Calculated properties

## tetragonal Ba4AsTe2I (I4/mmm)
HSE06 hybrid DFT results
CBM effective mass: 0.36 m_e